First-principles data

At the r2SCAN + spin-orbit coupling level, n-type conduction in TaBiF<sub>8</sub> (No. 11) shows a Seebeck coefficient (1e+18 cm⁻³ doping, 600 K) of -735 uV/K, a Seebeck coefficient (1e+19 cm⁻³ doping, 600 K) of -537 uV/K, a Seebeck coefficient (1e+20 cm⁻³ doping, 600 K) of -339 uV/K and a Seebeck coefficient (1e+21 cm⁻³ doping, 600 K) of -144 uV/K. According to r2SCAN + spin-orbit coupling, free holes in LaNbO<sub>6</sub>Te (No. 2) (remark: The holes are so heavy that they may hop rather than move in bands, which the calculation assumes) has a Seebeck coefficient (1e+18 cm⁻³ doping, 600 K) of 727 uV/K, a Seebeck coefficient (1e+19 cm⁻³ doping, 600 K) of 529 uV/K, a Seebeck coefficient (1e+20 cm⁻³ doping, 600 K) of 330 uV/K and a Seebeck coefficient (1e+21 cm⁻³ doping, 600 K) of 125 uV/K. According to r2SCAN + spin-orbit coupling, n-type conduction in Cd<sub>4</sub>OS<sub>3</sub> (No. 31) has a Seebeck coefficient (1e+18 cm⁻³ doping, 600 K) of -340 uV/K, a Seebeck coefficient (1e+19 cm⁻³ doping, 600 K) of -160 uV/K and a Seebeck coefficient (1e+20 cm⁻³ doping, 600 K) of -51 uV/K. At the r2SCAN + spin-orbit coupling level, n-type conduction in β-AlCaNaF<sub>6</sub> shows a Seebeck coefficient (1e+18 cm⁻³ doping, 600 K) of -514 uV/K, a Seebeck coefficient (1e+19 cm⁻³ doping, 600 K) of -318 uV/K and a Seebeck coefficient (1e+20 cm⁻³ doping, 600 K) of -140 uV/K. At the r2SCAN + spin-orbit coupling level, n-type conduction in BZO (No. 140) shows a Seebeck coefficient (1e+18 cm⁻³ doping, 600 K) of -634 uV/K, a Seebeck coefficient (1e+19 cm⁻³ doping, 600 K) of -437 uV/K, a Seebeck coefficient (1e+20 cm⁻³ doping, 600 K) of -248 uV/K and a Seebeck coefficient (1e+21 cm⁻³ doping, 600 K) of -98 uV/K. At the r2SCAN + spin-orbit coupling level, free holes in HfGeTe (No. 129) (remark: The undoped crystal's own electrons and holes change the coefficient by 10 μV/K or more up to 10²¹ per cm³ at 300 K, up to 10²¹ at 600 K and up to 10²¹ at 900 K, and the second set's often at heavier doping and lower temperature too. Those values, of which some even have their sign reversed, hang on the overlap, and on giving electrons and holes the same relaxation time. r2SCAN can close a real gap. HSE06 gives these bands no gap) shows a Seebeck coefficient (1e+18 cm⁻³ doping, 600 K) of -5 uV/K and a Seebeck coefficient (1e+19 cm⁻³ doping, 600 K) of -5 uV/K. According to r2SCAN + spin-orbit coupling, free holes in WTb<sub>3</sub>B<sub>7</sub> (No. 63) (remark: The undoped crystal's own electrons and holes change the coefficient by 10 μV/K or more up to 10²¹ per cm³ at 300 K, up to 10²¹ at 600 K and up to 10²¹ at 900 K, and the second set's often at heavier doping and lower temperature too. Those values, of which some even have their sign reversed, hang on the overlap, and on giving electrons and holes the same relaxation time. r2SCAN can close a real gap. In the DFT code and without spin-orbit coupling, HSE06 gives these bands no gap) has a Seebeck coefficient (1e+18 cm⁻³ doping, 600 K) of 0 uV/K, a Seebeck coefficient (1e+19 cm⁻³ doping, 600 K) of 0 uV/K, a Seebeck coefficient (1e+20 cm⁻³ doping, 600 K) of 6 uV/K and a Seebeck coefficient (1e+21 cm⁻³ doping, 600 K) of 46 uV/K. According to r2SCAN + spin-orbit coupling, free holes in ordered Ba<sub>1.5</sub>Sr<sub>0.5</sub>Sn (No. 72) (remark: The undoped crystal's own electrons and holes change the coefficient by 10 μV/K or more up to 10¹⁸ per cm³ at 300 K, up to 10¹⁹ at 600 K and up to 10²⁰ at 900 K, and the second set's often at heavier doping and lower temperature too. Those values hang on the gap, and on giving electrons and holes the same relaxation time. r2SCAN usually makes a gap too narrow) has a Seebeck coefficient (1e+19 cm⁻³ doping, 600 K) of 167 uV/K, a Seebeck coefficient (1e+20 cm⁻³ doping, 600 K) of 149 uV/K and a Seebeck coefficient (1e+21 cm⁻³ doping, 600 K) of 49 uV/K.